Computed values

| Formula | Space group | Functional | Result |
|---|---|---|---|
| CoNi6Zn | P4/mmm | r2SCAN | unit cell volume 86.40 Å³; number of atoms in the cell 8 |
| La6AgAu3 | Amm2 | r2SCAN+D3(BJ)-ATM | unit cell volume (Z = 2) 564.7 Å³; volume per atom 28.23 Å³ |